Computed values

crystal  symmetry  theory  remark  result
Li₂CuTaSe₄  #111  r²SCAN+rVV10  -  total magnetic moment per formula unit 0.00 μB
InGaSe3  P-3m1  optB86b-vdW  -  total spin moment 0.00 μB per formula unit
Sc2CoRu2Ir  C2/m  HSE06 hybrid DFT  another spin order may be lower  magnetic moment per formula unit 1.95 μB
MoCoPt2  Pmma  r2SCAN meta-GGA  the magnetic order is undecided  magnetic moment per formula unit 0.00 μB
CdMn2Br6  C2/m  N12  other calculations of this phase find no net moment  total magnetic moment 10.00 μB/formula unit
In₂CoSn  #194  DFT (PBEsol)  doubtful; another spin order may be lower  magnetic moment 0.6 μB per formula unit
CrTi₂HfN₄  #8  MS-B86bl  another spin order may be lower  total spin moment per formula unit 0.86 μB
Li3Sb17S27  P1  r²SCAN+rVV10  -  magnetic moment 0.00 μB/formula unit